Formula & Space group & Theory & Result \\
\hline
ordered YGa1.5Al1.5B4O12 & P1 & r²SCAN & 3p orbital population per Al atom (occupied states) 0.7; band center ε_3p − E_VBM of occupied Al states -4.50 eV; 2p orbital population per B atom (occupied states) 1.0; band center ε_2p − E_VBM of occupied B states -4.66 eV; 2p orbital population per O atom (occupied states) 5.0; band center ε_2p − E_VBM of occupied O states -2.95 eV \\
AlCuNd & P-62m & r²SCAN & shear elastic modulus 34.5 GPa; elastic modulus 90.0 GPa; Poisson's ratio σ 0.30; volumetric mass density 6.36 g/cm³; hydrostatic bulk modulus 75.8 GPa; elastic anisotropy (universal index) 0.63 \\